Calculated properties

With DFT (r2SCAN), we obtain for Pt2RhV in Amm2 a V 3d PDOS at E_F (states/eV/V atom) of 1.01, a Rh 4d PDOS at E_F (states/eV/Rh atom) of 0.87 and a Pt 5d PDOS at E_F (states/eV/Pt atom) of 0.54.
With hybrid DFT (HSE06), we obtain for a Li self-interstitial in H7LiMg2Ru in P63/mmc (remark: further charges may be stable) a (0/+1) charge transition level above the VBM of 4.28 eV and a (0/+1) charge transition level below the CBM of 0.26 eV.
Calculations on O2S2Sr2Zr in I4/mmm with DFT-PBEsol yield a minimum optical phonon frequency ω_min at the Γ point (imaginary modes negative) of 86.51 cm-1, a mean electronic dielectric constant ε_∞ of 5.616, an E_onset (α = 10 μm⁻¹) of 3.011 eV, a R at 589 nm of 21.50 %, an index of refraction n for 589 nm light of 2.729 and an extinction coefficient κ (λ = 589 nm) of 0.003.
With r²SCAN+U, we obtain for AlFe3Li4O8 in R-3m an asymptotic Curie temperature of 54 K.
With r²SCAN+rVV10, we obtain for BiSc3Te6 in P2/m a mass per unit volume of 5.88 g/cm^3, an energy above the convex hull of competing phases of 23 meV atom⁻¹ and a cohesive energy of the solid of 4.15 eV per atom.
Calculations on ordered Ba1.5Sr0.5ZrReO6 in Pn-3m with DFT (r2SCAN) yield a rigidity modulus of 99 GPa and a modulus of elasticity of 250 GPa.
Calculations on a neutral Bi-on-La antisite defect in BiLaRb2Se4 in P2/m (vs. pure elements, 32 atoms/cell) with DFT (r2SCAN) yield an E_form of 4.7 eV.
Calculations on Al2MnRh in I4/mmm with r²SCAN+rVV10 yield a formation energy from the elements of -0.7 eV per atom.